HSE06 predicts that hydrogen at an interstitial site next to hydrogen at an interstitial site in B1 magnesium oxide (remark: shallow levels aren't counted) has a highest stable q of 2 e and a most negative stable charge state of -2 e.